First-principles data

compound, space group, case, functional, remark, result
Cd7HgTe8, F-43m, -, r2SCAN+rVV10 shifted to the HSE06 gap, -, "n_∞ 2.77; ion-clamped dielectric constant 7.66; n(589 nm) 3.07; E_onset (direct absorption, α = 1/μm) 1.30 eV; calculated onset energy in excess of the band gap E_g 0.03 eV; E_onset (direct absorption, α = 10/μm) 2.50 eV"
PaAc3Sr2N6, C2/m, -, r2SCAN, -, energy above the hull (EAH) 33 meV/atom; cohesive energy E_c 5.47 eV/atom; crystallographic density D_x 8.43 g/cc; formation energy with SOC -1.370 eV/atom
Ni4N, Pm-3m, -2.4% biaxial strain in the (001) plane, HSE06, "doubtful: the cells may be in different spin or electronic states, so their differences needn't come from the stated change", net magnetic moment μ 0.45 Bohr magnetons per atom
CaAg8Bi3, P3m1, -, r2SCAN, -, number of electrons in occupied 4d states per Ag atom 9.9; normalized first moment of the occupied Ag 4d projected density of states about E_F -4.85 eV; number of electrons in occupied 6s states per Bi atom 2.0; normalized first moment of the occupied Bi 6s projected density of states about E_F -10.89 eV; number of electrons in occupied 6p states per Bi atom 3.6; normalized first moment of the occupied Bi 6p projected density of states about E_F -2.95 eV
Mo2MnMgO8, C2/m, -, r2SCAN+U, -, net magnetic moment μ 0.00 Bohr magnetons per atom
V6FeSb3O24, R3, -, r2SCAN+U, -, μ_0M 0.11 T
PdPr2BaO5, P4/mbm, -, r2SCAN, -, r.m.s. amplitude of thermal vibration of Ba along the c-axis at T = 298 K 0.101 Å; rms displacement of Ba perpendicular to c at 298 K 0.097 Å; r.m.s. amplitude of thermal vibration of Pr along the c-axis at T = 298 K 0.072 Å; rms displacement of Pr perpendicular to c at 298 K 0.063 Å; r.m.s. amplitude of thermal vibration of Pd along the c-axis at T = 298 K 0.054 Å; rms displacement of Pd perpendicular to c at 298 K 0.066 Å
InNi5Sb, P4/mmm, -, r2SCAN, -, reflectance at 450 nm 52 %; reflectance at 550 nm 62 %; reflectance at 633 nm 67 %; reflectance at 650 nm 68 %
RuFe2Mn, F-43m, -, r2SCAN, -, mean net atomic charge of Mn from Bader analysis 0.52 e; mean net atomic charge of Fe from Bader analysis 0.19 e; mean net atomic charge of Ru from Bader analysis -0.90 e
SnRb2Sb2, Ibam, -, rSCAN, doubtful: it includes the strain energy of another functional's geometry, formation energy per atom -0.45 eV/atom
InPdSb, P4/nmm, -, rSCAN, -, V/N 22.8 A^3/atom
HgAs2, P21/c, -, r2SCAN+rVV10, -, energy above the hull (EAH) 62 meV/atom; cohesive energy E_c 2.23 eV/atom; crystallographic density D_x 7.34 g/cc; formation energy with SOC 0.047 eV/atom